First-principles data

Crystal & Symmetry & Theory & Result \\
\hline
HfCuGa$_{2}$ & No. 63 & DFT (PBEsol) & cell volume V 246.6 Å³; number of atoms in the cell 16 \\
LaPdMnGe$_{2}$ & No. 119 & DFT-LDA & cell volume V 180.7 Å³; number of formula units Z 2 \\